First-principles data

Lu(OH)2Cl (space group Pnma, No. 62) by r2SCAN+rVV10 → highest phonon frequency 3709 cm-1, highest longitudinal phonon frequency at gamma 3709 cm-1, mean phonon frequency 750 cm-1, Debye temperature of the mean phonon frequency 1439 K, widest phonon gap 2757 cm-1, zero point energy 139.5 meV/atom
Nb3AsP6O24 (space group R3, No. 146) by r2SCAN (remark: without LO-TO splitting) → highest zone-center phonon frequency 1248 cm-1
Ba2AgAu4Si3 (space group P-4m2) by r2SCAN → colour CIELAB (L*) 80, colour CIELAB (a*) -6, colour CIELAB (b*) 5, colour CIELAB (C*) 8
gallium trifluoride (space group Cmcm, No. 63) by r2SCAN → mean Bader basin volume (Ga) 6.4 Å³, mean Bader basin volume (F) 13.7 Å³
SnB5O7F3 (space group Cmc2_1, No. 36) by r2SCAN (remark: signs depend on the cell's orientation) → second-harmonic coefficient (d31) -2.25 pm/V, second-harmonic coefficient (d33) 0.75 pm/V, second-harmonic coefficient (d32) 0.69 pm/V
magnesium metavanadate (space group C2/c, No. 15), at 300 K by r2SCAN → frequency below which heat is carried in 100 nm grains (50%) 102 cm-1, frequency below which heat is carried in 100 nm grains (90%) 703 cm-1
ordered RbNa0.5Li0.5Te (space group P-4m2, No. 115) by r2SCAN → volume 35.3 Å³/atom
I-42d CuAlTe2(001) on P-4m2 AlInAs2(001) [zincblende (100)], fit 4 by r2SCAN+rVV10 with dielectric-dependent hybrid r2SCAN band edges (remark: not checked against measurements) → valence offset (film less substrate) 0.57 eV, conduction offset (film less substrate) 1.21 eV
LiCuC2 (space group P4/mmm, No. 123) by r2SCAN → density 2.867 g/cm³, mean distance to the nearest neighbour 1.690 Å, lattice constant a 3.335 Å, lattice constant c 4.920 Å, mean distance from the Li site to its 8 nearest neighbours 2.439 Å
Ti3NbAl4 (space group C2, No. 5) by r2SCAN (remark: doubtful) → phonon-limited resistivity at 300 K 132.8 μΩ cm
Ca2SiSe4 (space group Pnma, No. 62) by r2SCAN+rVV10 → electrons per atom (filled shells, Si 3p) 2.3, electrons per atom (filled shells, Se 4p) 5.0, band centre from the valence band top (filled shells, Se 4p) -1.59 eV
Rh6Zn5B(001) surface (space group Immm, No. 71), 18.4 Å film by vdW-DF2 (remark: doubtful: it includes the strain energy of another functional's geometry) → surface energy 0.91 J/m2